Co2PdZn2 [P4/nmm]
functional: r2SCAN+DMFT at 600 K with a fixed double counting
proportion of states on the magnetic ions at the poorer edge of the DMFT band gap, defined as 0 if the gap is absent or set by a broad band: 0.00 %

kagome FeSn, double counting: fixed, bands: pbesol, kelvin: 600
functional: PBEsol+DMFT at 600 K with a fixed double counting
proportion of states on the magnetic ions at the poorer edge of the DMFT band gap, defined as 0 if the gap is absent or set by a broad band: 0.00 %
mean persistent Fe moment (DMFT): 1.60 Bohr magnetons